## In4PAs3 (space group R3m, rhombohedral)
r2SCAN results
unit-cell volume (hexagonal axes): 667.0 Å³
number of formula units Z: 3